* beta-distrontium silicate: r2SCAN m_h* (Fröhlich model) 3.2 m0, m_e* (Fröhlich model) 0.44 m0
* AgCd2InS4 (I-42m): r2SCAN m_h* (Fröhlich model) 0.68 m0, m_e* (Fröhlich model) 0.15 m0
* cubic aluminium nitride (F-43m): r2SCAN m_h* (Fröhlich model) 2.3 m0, m_e* (Fröhlich model) 0.38 m0
* stannite Cu2BeSnS4: r2SCAN m_h* (Fröhlich model) 0.65 m0, m_e* (Fröhlich model) 0.18 m0
* As4 Cd1 Mg1 Si2 (I-4): r2SCAN m_h* (Fröhlich model) 0.32 m0, m_e* (Fröhlich model) 0.24 m0